Calculated properties

When tetragonal ZnCdSi2Bi4 (I-4, tetragonal) is calculated with DFT-r2SCAN, the volume of the conventional unit cell (16 atoms) is 513.8 Å³ and the volume per atom is 32.11 Å³. We ran DFT-HSE06 on Cu2InGaSe3S (P1) and found that its unit cell volume (8 atoms) is 181.1 Å³ and its volume per atom is 22.64 Å³. We ran PBE0 on monoclinic NiPS3 (C2/m, monoclinic) and found that its unit-cell volume is 428.8 Å³, its number of atoms in the cell is 20 and its volume per atom is 21.44 Å³. We ran SevenNet-l3i5 (machine-learned potential) on monoclinic In4AuCo2Ti4 (P2/m, monoclinic) and found that its unit-cell volume is 197.1 Å³ and its number of formula units Z is 1.